Simulation summary

Within r²SCAN, the (110) surface of MgNb2O4 [Pbcm] (ending in Nb2O over 3 O, from the bulk band edges) is found to have a conduction band minimum below the vacuum level of 2.5 eV.

Within MACE-MPA-0 (machine-learned potential), the neutral O_i defect in In2PtY6 [P-62m] (27-atom supercell, referenced to the pure elements) is found to have a formation energy E_f of -5.7 eV.

K6MgH8 [Fm-3m] was studied in r²SCAN, where its energy spacing of the two uppermost valence bands equals 0.02 eV.

Within r²SCAN with spin–orbit coupling, CrCuSrTe3 [Cmcm] is found to have a magneto-crystalline anisotropy energy density K_MCA of 0.56 MJ/m³, a magnetic anisotropy energy (MAE) of 0.55 meV per magnetic atom, a μ₀H_K of 6.2 T, a magnetic hardness parameter √(K/(μ₀M_s²)) of 3.69, a theoretical limit of the magnetic energy product (BH)_max of 10 kJ/m³ and a magnetic polarization J (spin only) of 0.23 T.

Within r²SCAN, ZnNiY2Si2 [Pmm2] is found to have a C44 of 68.3 GPa, a C55 of 58.2 GPa and a C66 of 61.7 GPa.

Al0.3125Ga0.6875As/GaAs0.3125P0.6875 on GaAs(001) was studied in HSE06 with spin–orbit coupling, where its conduction band offset of the second layer with respect to the first layer equals -0.0620 eV, its valence band offset of the first layer with respect to the second layer equals 0.000578 eV, its calculated energy gap of the first layer equals 1.72 eV and its calculated energy gap of the second layer equals 1.66 eV.

HfSrN2O8 [P-3] was studied in r²SCAN, where its calculated minimum direct energy gap equals 4.483 eV.

The (010) surface of Dy5SiS5 [C2/m] was studied in r²SCAN (remark: on (010), N next to Dy, H to Dy and Si), where its r2SCAN NH3* dissociation barrier equals 1.09 eV, its r²SCAN barrier height Eb for dissociative chemisorption of gaseous NH3 equals 0.03 eV, its DFT-r2SCAN energy of side-by-side NH3 dissociation products equals -0.53 eV and its r2SCAN saddle-point energy for NH3 dissociation equals 0.033 eV.

P-type conduction in thorium titanate (ThTi2O6) [C2/c] was studied in r²SCAN with spin–orbit coupling, where its maximum power factor per unit relaxation time (PF/τ) at 300 K equals 17 ×10¹⁰ W/(m K² s), its maximum power factor per unit relaxation time (PF/τ) at 600 K equals 24 ×10¹⁰ W/(m K² s) and its maximum power factor per unit relaxation time (PF/τ) at 900 K equals 25 ×10¹⁰ W/(m K² s).

ordered AuIn1.5Al0.5 [P-4m2] was studied in r²SCAN, where its real permittivity ε′ at 633 nm equals 3.3 and its dielectric loss factor ε″ at 633 nm wavelength equals 17.

Within MS2, Lu6TeO12 [R-3] is found to have an atomic volume of 13 Å³/atom.

Within r²SCAN, SnIr2Si2 [I4/mmm] is found to have a Fermi-level density of states of 0.34 per eV per atom.